Calculated properties

r²SCAN run on ZrBi [P6_3/mmc, no. 194] finished: cell volume V = 109.6 Å³, number of atoms in the cell = 4
r²SCAN run on K2FeIO6 [Fm-3m, no. 225] finished: cell volume V = 481.6 Å³, number of atoms in the cell = 40, volume per atom = 12.04 Å³
r²SCAN+U run on LiMnMo2O8 [P1, no. 1] finished: cell volume V = 132.2 Å³, number of formula units Z = 1, volume per atom = 11.02 Å³
PBE+D3(BJ) run on AlBNSb [Pmm2, no. 25] finished: cell volume V = 124.8 Å³, number of atoms in the cell = 8
PBE+D3(BJ) run on WSnS4 [Pmma, no. 51] finished: cell volume V = 240.1 Å³, number of formula units Z = 2
PET-OMat-S (machine-learned potential) run on CrPt6As [P4/mmm, no. 123] finished: cell volume V (Z = 1) = 124.0 Å³
N12 run on CdAc2O4 [I4/mmm, no. 139] finished: cell volume V = 231.2 Å³, number of formula units Z = 2
PBE run on calcium carbonate [Pnma, no. 62] finished: cell volume V = 257.2 Å³, number of formula units Z = 4, volume per atom = 12.86 Å³
HSE06 run on paraelectric SbSI [Pnma] finished: cell volume V = 395.5 Å³, number of formula units Z = 4
r²SCAN+SOC run on Ba2ZrTiN4 [P4mm, no. 99] finished: cell volume V = 136.9 Å³, number of formula units Z = 1
SevenNet-0 (machine-learned potential) run on La2Pd2PAsO2 [P4mm, no. 99] (remark: doubtful: it relaxed to a cell whose proportions differ from the given one's by over 8%) finished: cell volume V (8 atoms) = 151.6 Å³, volume per atom = 18.96 Å³
r²SCAN run on Ag5Ga4 [I4/mmm] finished: cell volume V (Z = 2) = 312.3 Å³
r²SCAN run on In2Sn2O7 [Fd-3m, no. 227] finished: cell volume V = 1072 Å³, number of formula units Z = 8
r²SCAN+rVV10 run on KBa2PCl2 [P-3m1] finished: cell volume V = 200.6 Å³, number of atoms in the cell = 6, volume per atom = 33.43 Å³
r²SCAN+rVV10 run on C10H10FNO3S [P-1, no. 2] finished: cell volume V = 506.0 Å³, number of atoms in the cell = 52, volume per atom = 9.730 Å³
r²SCAN run on Rb2MgZnF6 [Fm-3m, no. 225] finished: cell volume V (40 atoms) = 543.6 Å³
r²SCAN+rVV10 run on OsSiS [P21/c] finished: cell volume V = 182.6 Å³, number of atoms in the cell = 12
rigid-ion Morse (force field) run on Sr4SnSi2GeO12 [P1, no. 1] finished: cell volume V (20 atoms) = 307.3 Å³
vdW-DF3-opt2 run on copper(I) telluride [P4/nmm, no. 129] finished: cell volume V = 102.4 Å³, number of formula units Z = 2, volume per atom = 17.07 Å³
LDA run on SbGaSe2Te [Cm] finished: cell volume V (Z = 4) = 502.1 Å³
HSE06 run on IrPdCuGa [F-43m, no. 216] finished: cell volume V (Z = 4) = 215.9 Å³
r²SCANh run on α-potassium nitrate [Pnma, no. 62] finished: cell volume V = 310.0 Å³, number of atoms in the cell = 20
r²SCAN+rVV10 run on FeSb2Se4 [C2/m, no. 12] finished: cell volume V = 711.2 Å³, number of formula units Z = 4, volume per atom = 25.40 Å³
B3LYP run on PdZn8In7P8S8 [R3m, no. 160] finished: cell volume V (hexagonal axes, 96 atoms) = 2268 Å³